{"formula": "La2CoNi2", "sg": "Immm, orthorhombic", "xc": "r2SCAN", "volume dependence of the magnetic moment, ∂ln m/∂ln V": 1.26, "incompressibility K [GPa]": 66.3}
{"formula": "Ta3V3Pt2", "sg": "R32", "xc": "r2SCAN", "volume dependence of the magnetic moment, ∂ln m/∂ln V": 3.69, "incompressibility K [GPa]": 223}
{"formula": "Al2IrO6", "sg": "P42/mnm, tetragonal", "xc": "r2SCAN", "volume dependence of the magnetic moment, ∂ln m/∂ln V": 1.47, "incompressibility K [GPa]": 244}
{"formula": "Ni6RhPd", "sg": "P4/mmm, tetragonal", "xc": "r2SCAN", "volume dependence of the magnetic moment, ∂ln m/∂ln V": 0.50, "incompressibility K [GPa]": 214}